DFT results

| compound | symmetry | case | functional | result |
|---|---|---|---|---|
| Pb3SnSe4 | P4/mmm | 119Sn Mössbauer spectrum | r²SCAN+rVV10 | δ(Sn) relative to CaSnO3 or SnO2 3.74 mm/s; tin electric field gradient (EFG) asymmetry parameter 0.00 |
| Li2SrSnBr6 | C2/c | recoil-free γ-ray resonance absorption by tin-119 | r²SCAN+rVV10 | δ(Sn) relative to CaSnO3 or SnO2 4.15 mm/s; nuclear quadrupole splitting of Sn -0.17 mm/s; electric field gradient (EFG) Vzz at tin nuclei 1.91 ×10²¹ V/m²; tin electric field gradient (EFG) asymmetry parameter 0.78 |
| Ca3SnCl8 | R-3m | 119Sn Mössbauer spectrum | r²SCAN+rVV10 | δ(Sn) relative to CaSnO3 or SnO2 4.39 mm/s; nuclear quadrupole splitting of Sn -0.38 mm/s; electric field gradient (EFG) Vzz at tin nuclei 4.57 ×10²¹ V/m²; tin electric field gradient (EFG) asymmetry parameter 0.00 |
| Co2SnTa4Se12 | C2/m | recoil-free γ-ray resonance absorption by tin-119 | r²SCAN+rVV10 | δ(Sn) relative to CaSnO3 or SnO2 2.65 mm/s; nuclear quadrupole splitting of Sn 0.44 mm/s; electric field gradient (EFG) Vzz at tin nuclei -5.20 ×10²¹ V/m²; tin electric field gradient (EFG) asymmetry parameter 0.35 |
| Sr2Sn2As2P | C2/m | recoil-free γ-ray resonance absorption by tin-119 | r²SCAN+rVV10 | δ(Sn) relative to CaSnO3 or SnO2 2.26 mm/s; nuclear quadrupole splitting of Sn 0.47 mm/s; electric field gradient (EFG) Vzz at tin nuclei -5.65 ×10²¹ V/m²; tin electric field gradient (EFG) asymmetry parameter 0.12 |
| BaZnSnF6 | P3 | recoil-free γ-ray resonance absorption by tin-119 | r2SCAN meta-GGA | δ(Sn) relative to CaSnO3 or SnO2 3.94 mm/s; nuclear quadrupole splitting of Sn 1.31 mm/s; electric field gradient (EFG) Vzz at tin nuclei -15.8 ×10²¹ V/m²; tin electric field gradient (EFG) asymmetry parameter 0.00 |
| Cs2Hg3Sn2S8 | P-1 | 119Sn Mössbauer spectrum | r²SCAN+rVV10 | δ(Sn) relative to CaSnO3 or SnO2 1.34 mm/s; nuclear quadrupole splitting of Sn -0.40 mm/s; electric field gradient (EFG) Vzz at tin nuclei 4.39 ×10²¹ V/m²; tin electric field gradient (EFG) asymmetry parameter 0.76 |
| BaAuAlSn2 | I4mm | recoil-free γ-ray resonance absorption by tin-119 | r2SCAN meta-GGA | δ(Sn) relative to CaSnO3 or SnO2 2.25 mm/s; nuclear quadrupole splitting of Sn 1.26 mm/s; electric field gradient (EFG) Vzz at tin nuclei -15.1 ×10²¹ V/m²; tin electric field gradient (EFG) asymmetry parameter 0.19 |
| LiBiSnCl6 | P-31c | recoil-free γ-ray resonance absorption by tin-119 | r²SCAN+rVV10 | δ(Sn) relative to CaSnO3 or SnO2 4.37 mm/s; nuclear quadrupole splitting of Sn -0.01 mm/s; electric field gradient (EFG) Vzz at tin nuclei 0.131 ×10²¹ V/m²; tin electric field gradient (EFG) asymmetry parameter 0.00 |
| Sc2ZnSn | P4/mmm | recoil-free γ-ray resonance absorption by tin-119 | r2SCAN meta-GGA | δ(Sn) relative to CaSnO3 or SnO2 1.76 mm/s; nuclear quadrupole splitting of Sn 1.11 mm/s; electric field gradient (EFG) Vzz at tin nuclei -13.4 ×10²¹ V/m²; tin electric field gradient (EFG) asymmetry parameter 0.00 |
| HfTi4Sn | P6/mmm | 119Sn Mössbauer spectrum | r2SCAN meta-GGA | δ(Sn) relative to CaSnO3 or SnO2 1.38 mm/s; nuclear quadrupole splitting of Sn 0.62 mm/s; electric field gradient (EFG) Vzz at tin nuclei -7.54 ×10²¹ V/m²; tin electric field gradient (EFG) asymmetry parameter 0.00 |
| ZrGaSn | Cmcm | recoil-free γ-ray resonance absorption by tin-119 | r2SCAN meta-GGA | δ(Sn) relative to CaSnO3 or SnO2 1.90 mm/s; nuclear quadrupole splitting of Sn 1.12 mm/s; electric field gradient (EFG) Vzz at tin nuclei -13.4 ×10²¹ V/m²; tin electric field gradient (EFG) asymmetry parameter 0.23 |
| VPd6Sn | P4/mmm | recoil-free γ-ray resonance absorption by tin-119 | r2SCAN meta-GGA | δ(Sn) relative to CaSnO3 or SnO2 1.71 mm/s; nuclear quadrupole splitting of Sn -0.09 mm/s; electric field gradient (EFG) Vzz at tin nuclei 1.04 ×10²¹ V/m²; tin electric field gradient (EFG) asymmetry parameter 0.00 |
| ZrTa2Sn | Cmcm | recoil-free γ-ray resonance absorption by tin-119 | r2SCAN meta-GGA | δ(Sn) relative to CaSnO3 or SnO2 1.63 mm/s; nuclear quadrupole splitting of Sn -0.24 mm/s; electric field gradient (EFG) Vzz at tin nuclei 2.56 ×10²¹ V/m²; tin electric field gradient (EFG) asymmetry parameter 0.87 |
| BaAgAu2Sn | I-4m2 | 119Sn Mössbauer spectrum | r2SCAN meta-GGA | δ(Sn) relative to CaSnO3 or SnO2 2.12 mm/s; nuclear quadrupole splitting of Sn 0.80 mm/s; electric field gradient (EFG) Vzz at tin nuclei -9.70 ×10²¹ V/m²; tin electric field gradient (EFG) asymmetry parameter 0.00 |
| Cs4SrSn3Te9 | R3 | 119Sn Mössbauer spectrum | r²SCAN+rVV10 | δ(Sn) relative to CaSnO3 or SnO2 1.83 mm/s; nuclear quadrupole splitting of Sn -0.76 mm/s; electric field gradient (EFG) Vzz at tin nuclei 8.19 ×10²¹ V/m²; tin electric field gradient (EFG) asymmetry parameter 0.84 |
| Ti2Pd2Sn | Cmcm | 119Sn Mössbauer spectrum | r2SCAN meta-GGA | δ(Sn) relative to CaSnO3 or SnO2 1.58 mm/s; nuclear quadrupole splitting of Sn 0.75 mm/s; electric field gradient (EFG) Vzz at tin nuclei -8.37 ×10²¹ V/m²; tin electric field gradient (EFG) asymmetry parameter 0.69 |
| EuPdSn | Pnma | recoil-free γ-ray resonance absorption by tin-119 | r2SCAN meta-GGA | δ(Sn) relative to CaSnO3 or SnO2 1.85 mm/s; nuclear quadrupole splitting of Sn -0.88 mm/s; electric field gradient (EFG) Vzz at tin nuclei 9.91 ×10²¹ V/m²; tin electric field gradient (EFG) asymmetry parameter 0.67 |
| Ca3Zn4Sn2 | C2/m | recoil-free γ-ray resonance absorption by tin-119 | r2SCAN meta-GGA | δ(Sn) relative to CaSnO3 or SnO2 1.82 mm/s; nuclear quadrupole splitting of Sn -0.34 mm/s; electric field gradient (EFG) Vzz at tin nuclei 4.03 ×10²¹ V/m²; tin electric field gradient (EFG) asymmetry parameter 0.25 |
| NiCu4Sn | Pmmn | recoil-free γ-ray resonance absorption by tin-119 | r2SCAN meta-GGA | δ(Sn) relative to CaSnO3 or SnO2 1.51 mm/s; nuclear quadrupole splitting of Sn 0.53 mm/s; electric field gradient (EFG) Vzz at tin nuclei -6.21 ×10²¹ V/m²; tin electric field gradient (EFG) asymmetry parameter 0.40 |
| ScMgRhSn | F-43m | recoil-free γ-ray resonance absorption by tin-119 | r2SCAN meta-GGA | δ(Sn) relative to CaSnO3 or SnO2 1.34 mm/s; nuclear quadrupole splitting of Sn 0.00 mm/s |
| Pt2AlSn | P21/m | recoil-free γ-ray resonance absorption by tin-119 | r2SCAN meta-GGA | δ(Sn) relative to CaSnO3 or SnO2 1.80 mm/s; nuclear quadrupole splitting of Sn -0.66 mm/s; electric field gradient (EFG) Vzz at tin nuclei 7.24 ×10²¹ V/m²; tin electric field gradient (EFG) asymmetry parameter 0.76 |
| Sc2Rh3Sn | P-3m1 | recoil-free γ-ray resonance absorption by tin-119 | r2SCAN meta-GGA | δ(Sn) relative to CaSnO3 or SnO2 1.33 mm/s; nuclear quadrupole splitting of Sn 0.39 mm/s; electric field gradient (EFG) Vzz at tin nuclei -4.75 ×10²¹ V/m²; tin electric field gradient (EFG) asymmetry parameter 0.00 |
| VRh6Sn | P4/mmm | recoil-free γ-ray resonance absorption by tin-119 | r2SCAN meta-GGA | δ(Sn) relative to CaSnO3 or SnO2 1.46 mm/s; nuclear quadrupole splitting of Sn -0.29 mm/s; electric field gradient (EFG) Vzz at tin nuclei 3.49 ×10²¹ V/m²; tin electric field gradient (EFG) asymmetry parameter 0.00 |
| K2CrSnBr6 | P21/c | recoil-free γ-ray resonance absorption by tin-119 | r²SCAN+rVV10 | δ(Sn) relative to CaSnO3 or SnO2 4.15 mm/s; nuclear quadrupole splitting of Sn 0.50 mm/s; electric field gradient (EFG) Vzz at tin nuclei -5.78 ×10²¹ V/m²; tin electric field gradient (EFG) asymmetry parameter 0.53 |
| Ni3Sn(PO4)4 | Pm | recoil-free γ-ray resonance absorption by tin-119 | r2SCAN meta-GGA | δ(Sn) relative to CaSnO3 or SnO2 -0.06 mm/s; nuclear quadrupole splitting of Sn -0.71 mm/s; electric field gradient (EFG) Vzz at tin nuclei 7.83 ×10²¹ V/m²; tin electric field gradient (EFG) asymmetry parameter 0.75 |
| Ti6PtSn | Pm-3 | recoil-free γ-ray resonance absorption by tin-119 | r2SCAN meta-GGA | δ(Sn) relative to CaSnO3 or SnO2 1.57 mm/s; nuclear quadrupole splitting of Sn 0.00 mm/s |
| RbYSnS3 | Pnma | recoil-free γ-ray resonance absorption by tin-119 | r²SCAN+rVV10 | δ(Sn) relative to CaSnO3 or SnO2 2.75 mm/s; nuclear quadrupole splitting of Sn 1.18 mm/s; electric field gradient (EFG) Vzz at tin nuclei -14.2 ×10²¹ V/m²; tin electric field gradient (EFG) asymmetry parameter 0.05 |
| BaRhSn | P213 | recoil-free γ-ray resonance absorption by tin-119 | r2SCAN meta-GGA | δ(Sn) relative to CaSnO3 or SnO2 1.92 mm/s; nuclear quadrupole splitting of Sn -1.68 mm/s; electric field gradient (EFG) Vzz at tin nuclei 20.2 ×10²¹ V/m²; tin electric field gradient (EFG) asymmetry parameter 0.00 |
| ZnInSnS4 | Imma | recoil-free γ-ray resonance absorption by tin-119 | r2SCAN meta-GGA | δ(Sn) relative to CaSnO3 or SnO2 2.69 mm/s; nuclear quadrupole splitting of Sn -0.06 mm/s; electric field gradient (EFG) Vzz at tin nuclei 0.67 ×10²¹ V/m²; tin electric field gradient (EFG) asymmetry parameter 0.05 |
| Pd2SnTe | P21/c | recoil-free γ-ray resonance absorption by tin-119 | r2SCAN meta-GGA | δ(Sn) relative to CaSnO3 or SnO2 1.98 mm/s; nuclear quadrupole splitting of Sn -0.72 mm/s; electric field gradient (EFG) Vzz at tin nuclei 8.20 ×10²¹ V/m²; tin electric field gradient (EFG) asymmetry parameter 0.64 |
| Ca5Sn2Bi2 | Cmce | recoil-free γ-ray resonance absorption by tin-119 | r²SCAN+rVV10 | δ(Sn) relative to CaSnO3 or SnO2 2.00 mm/s; nuclear quadrupole splitting of Sn -0.61 mm/s; electric field gradient (EFG) Vzz at tin nuclei 6.47 ×10²¹ V/m²; tin electric field gradient (EFG) asymmetry parameter 0.91 |